Simulation summary

[PET-OMAD-S (machine-learned potential)] trigonal PbGe3 (P3m1): ΔEf = 0.1 eV/atom